cesium yttrium iron oxide (Cs3YFe2O6) [No. 164]
functional: r2SCAN+U
volume of the conventional unit cell (Z = 1): 260.5 Å³

BaYS2 [R-3m]
functional: r²SCAN
volume of the conventional unit cell (hexagonal axes): 626.4 Å³
number of formula units Z: 6

delafossite CuYO2 [No. 166]
functional: r²SCAN
volume of the conventional unit cell (hexagonal axes): 183.7 Å³
number of formula units Z: 3
volume per atom: 15.31 Å³

calcium vanadium oxide (CaVO2) [No. 166]
functional: r2SCAN+U
volume of the conventional unit cell (hexagonal axes): 139.3 Å³
number of formula units Z: 3

ilmenite-type SnZnO3 [No. 148]
functional: r²SCAN
volume of the conventional unit cell (hexagonal axes, 30 atoms): 342.0 Å³

strontiofluorite (SrF2)
functional: SevenNet-l3i5 (machine-learned potential)
volume of the conventional unit cell (Z = 4): 201.4 Å³

Pt3Bi4Te2 [P31m]
functional: r2SCAN+rVV10
volume of the conventional unit cell (Z = 1): 236.5 Å³

hafnium nickel germanide (HfNiGe) [No. 187]
functional: LDA
volume of the conventional unit cell: 43.81 Å³
number of atoms in the cell: 3